Simulation summary

Ta₁₅C₁₃ (#71) by DFT-r2SCAN => cell volume per atom 11.7 Å3/atom
CdBe4PoTe4 (Imm2) by r²SCAN+rVV10 => cell volume per atom 25.0 Å3/atom